DFT results

crystal  space group  method  reflectance (λ = 450 nm) [%]  reflectance (λ = 550 nm) [%]  reflectance (λ = 633 nm) [%]  reflectance (λ = 650 nm) [%]
CsEuS₂  R3̄m  r2SCAN+rVV10  16  13  13  13